compound & symmetry & functional & result \\
\hline
ScPd$_2$Ga$_2$Sn & P-3m1 & DFT (r2SCAN) & electric field gradient (EFG) V$_{zz}$ at scandium nuclei 0.19 ×10²¹ V/m²; electric field gradient asymmetry η at the scandium nucleus 0.00; Sc quadrupolar coupling magnitude 0.992 MHz; maximum scandium nuclear quadrupole resonance (NQR) frequency 0.213 MHz; electric field gradient (EFG) V$_{zz}$ at palladium nuclei 5.52 ×10²¹ V/m²; electric field gradient asymmetry η at the palladium nucleus 0.00 \\
Sc$_3$FeGa$_3$Ge$_2$ & P-62m & DFT (r2SCAN) & electric field gradient (EFG) V$_{zz}$ at gallium nuclei -9.34 ×10²¹ V/m²; electric field gradient asymmetry η at the gallium nucleus 0.17; Ga quadrupolar coupling magnitude 38.6 MHz; maximum gallium nuclear quadrupole resonance (NQR) frequency 19.4 MHz; electric field gradient (EFG) V$_{zz}$ at germanium nuclei -7.49 ×10²¹ V/m²; electric field gradient asymmetry η at the germanium nucleus 0.00 \\
La$_4$RuGa$_3$ & Pmm2 & DFT (r2SCAN) & electric field gradient (EFG) V$_{zz}$ at ruthenium nuclei -8.18 ×10²¹ V/m²; electric field gradient asymmetry η at the ruthenium nucleus 0.74; Ru quadrupolar coupling magnitude 91.0 MHz; maximum ruthenium nuclear quadrupole resonance (NQR) frequency 25.1 MHz \\
Fe$_2$Pt$_8$In & C2/m & DFT (r2SCAN) & electric field gradient (EFG) V$_{zz}$ at iron nuclei -1.19 ×10²¹ V/m²; electric field gradient (EFG) V$_{zz}$ at indium nuclei -5.82 ×10²¹ V/m²; electric field gradient asymmetry η at the indium nucleus 0.16; In quadrupolar coupling magnitude 109 MHz; maximum indium nuclear quadrupole resonance (NQR) frequency 18.1 MHz \\
SrLaCuSi3 & Fmmm & DFT (r2SCAN) & electric field gradient (EFG) V$_{zz}$ at strontium nuclei -1.24 ×10²¹ V/m²; electric field gradient asymmetry η at the strontium nucleus 0.63; Sr quadrupolar coupling magnitude 9.15 MHz; maximum strontium nuclear quadrupole resonance (NQR) frequency 1.47 MHz; electric field gradient (EFG) V$_{zz}$ at lanthanum nuclei 1.75 ×10²¹ V/m²; electric field gradient asymmetry η at the lanthanum nucleus 0.45 \\
Ca$_2$CuAl$_7$ & P-4m2 & DFT (r2SCAN) & electric field gradient (EFG) V$_{zz}$ at calcium nuclei 0.95 ×10²¹ V/m²; electric field gradient asymmetry η at the calcium nucleus 0.49; Ca quadrupolar coupling magnitude 0.934 MHz; maximum calcium nuclear quadrupole resonance (NQR) frequency 0.195 MHz; electric field gradient (EFG) V$_{zz}$ at copper nuclei -1.66 ×10²¹ V/m²; electric field gradient asymmetry η at the copper nucleus 0.00 \\
CuAu$_6$Ga & I4/mmm & DFT (r2SCAN) & electric field gradient (EFG) V$_{zz}$ at copper nuclei -1.85 ×10²¹ V/m²; electric field gradient asymmetry η at the copper nucleus 0.00; Cu quadrupolar coupling magnitude 9.85 MHz; maximum copper nuclear quadrupole resonance (NQR) frequency 4.93 MHz; electric field gradient (EFG) V$_{zz}$ at gallium nuclei -0.70 ×10²¹ V/m²; electric field gradient asymmetry η at the gallium nucleus 0.00 \\
Th$_2$Fe$_{17}$ & R-3m & DFT (r2SCAN) & electric field gradient (EFG) V$_{zz}$ at thorium nuclei -9.23 ×10²¹ V/m²; electric field gradient asymmetry η at the thorium nucleus 0.00; Th quadrupolar coupling magnitude 694 MHz; maximum thorium nuclear quadrupole resonance (NQR) frequency 208 MHz \\
BrC$_2$N$_2$NiRb & I4/mmm, No. 139 & DFT (r2SCAN) & electric field gradient (EFG) V$_{zz}$ at rubidium nuclei 3.86 ×10²¹ V/m²; electric field gradient asymmetry η at the rubidium nucleus 0.00; Rb quadrupolar coupling magnitude 12.5 MHz; maximum rubidium nuclear quadrupole resonance (NQR) frequency 6.24 MHz; electric field gradient (EFG) V$_{zz}$ at carbon nuclei -5.47 ×10²¹ V/m²; electric field gradient asymmetry η at the carbon nucleus 0.08 \\
TiTa$_3$O$_6$ & R-3 & r2SCAN+U & electric field gradient (EFG) V$_{zz}$ at titanium nuclei 1.51 ×10²¹ V/m²; electric field gradient asymmetry η at the titanium nucleus 0.00; Ti quadrupolar coupling magnitude 8.99 MHz; maximum titanium nuclear quadrupole resonance (NQR) frequency 1.93 MHz; electric field gradient (EFG) V$_{zz}$ at tantalum nuclei 15.0 ×10²¹ V/m²; electric field gradient asymmetry η at the tantalum nucleus 0.94 \\
CoIr$_2$ & I4/mmm & DFT (r2SCAN) & electric field gradient (EFG) V$_{zz}$ at cobalt nuclei 2.50 ×10²¹ V/m²; electric field gradient asymmetry η at the cobalt nucleus 0.00; Co quadrupolar coupling magnitude 25.4 MHz; maximum cobalt nuclear quadrupole resonance (NQR) frequency 5.45 MHz \\
MnAl & I4$_1$/amd & DFT (r2SCAN) & electric field gradient (EFG) V$_{zz}$ at manganese nuclei -4.42 ×10²¹ V/m²; electric field gradient asymmetry η at the manganese nucleus 0.00; Mn quadrupolar coupling magnitude 35.2 MHz; maximum manganese nuclear quadrupole resonance (NQR) frequency 10.6 MHz; electric field gradient (EFG) V$_{zz}$ at aluminum nuclei 1.34 ×10²¹ V/m²; electric field gradient asymmetry η at the aluminum nucleus 0.00 \\
Ba$_4$Ir$_3$NbO$_{12}$ & R-3m & DFT (r2SCAN) & electric field gradient (EFG) V$_{zz}$ at niobium nuclei 2.64 ×10²¹ V/m²; electric field gradient asymmetry η at the niobium nucleus 0.00; Nb quadrupolar coupling magnitude 20.4 MHz; maximum niobium nuclear quadrupole resonance (NQR) frequency 3.40 MHz \\
NaGaTeO$_5$ & C2/c & DFT (r2SCAN) & electric field gradient (EFG) V$_{zz}$ at sodium nuclei 1.75 ×10²¹ V/m²; electric field gradient asymmetry η at the sodium nucleus 0.21; Na quadrupolar coupling magnitude 4.39 MHz; maximum sodium nuclear quadrupole resonance (NQR) frequency 2.21 MHz; electric field gradient (EFG) V$_{zz}$ at gallium nuclei -2.60 ×10²¹ V/m²; electric field gradient asymmetry η at the gallium nucleus 0.64 \\
Hf$_3$Co$_2$In$_3$ & P-62m & DFT (r2SCAN) & electric field gradient (EFG) V$_{zz}$ at hafnium nuclei 22.1 ×10²¹ V/m²; electric field gradient asymmetry η at the hafnium nucleus 0.08; Hf quadrupolar coupling magnitude 1802 MHz; maximum hafnium nuclear quadrupole resonance (NQR) frequency 386 MHz; electric field gradient (EFG) V$_{zz}$ at cobalt nuclei 3.71 ×10²¹ V/m²; electric field gradient asymmetry η at the cobalt nucleus 0.00 \\
C$_2$H$_8$Mn$_2$N$_2$Se$_2$ & Pbca & r2SCAN+rVV10 & electric field gradient (EFG) V$_{zz}$ at nitrogen nuclei -6.73 ×10²¹ V/m²; electric field gradient asymmetry η at the nitrogen nucleus 0.38; N quadrupolar coupling magnitude 3.33 MHz; maximum nitrogen nuclear quadrupole resonance (NQR) frequency 2.81 MHz; electric field gradient (EFG) V$_{zz}$ at manganese nuclei 1.77 ×10²¹ V/m²; electric field gradient asymmetry η at the manganese nucleus 0.49 \\